Computed values

Pd5Ag3 (Fmmm, no. 69) by r²SCAN -> cell volume 503.0 Å³, number of atoms in the cell 32
B5Al3PSb7 (Pmm2, no. 25) by r²SCAN -> unit cell volume (Z = 1) 338.9 Å³, volume per atom 21.18 Å³
CsGdS4 (P4/nbm) by r²SCAN -> volume of the conventional unit cell 313.6 Å³, number of atoms in the cell 12
BeMg4S4Te (R3m, no. 160) by r2SCAN+D4 -> conventional cell volume (hexagonal axes, 30 atoms) 681.4 Å³
Cs2I5Cl (R-3m) by r²SCAN -> unit-cell volume (hexagonal axes) 1120 Å³, number of atoms in the cell 24
ordered Ca2N2Se0.5S0.5 (C2, no. 5) by PET-MAD-S 1.6 (machine-learned potential) -> unit cell volume 363.6 Å³, number of atoms in the cell 20, volume per atom 18.18 Å³
PbSi2 (P2/m, no. 10) by HSE -> conventional cell volume (12 atoms) 310.3 Å³
beta-HfNCl by r2SCAN+rVV10 -> volume of the unit cell (hexagonal axes) 304.0 Å³, number of formula units Z 6, volume per atom 16.89 Å³
Ba3WS6 (Fm-3m, no. 225) by GGA-PBE -> cell volume V (Z = 4) 1172 Å³
Cs2HgGeSe4 (I-42m, no. 121) by AM05 -> cell volume V 533.6 Å³, number of atoms in the cell 16
MnTiMoCo (P4mm) by PET-OMat-S (machine-learned potential) -> cell volume (4 atoms) 54.03 Å³, volume per atom 13.51 Å³
GaAlNP (R3m, no. 160) by GGA-PBEsol -> unit cell volume (hexagonal axes, Z = 6) 366.2 Å³, volume per atom 15.26 Å³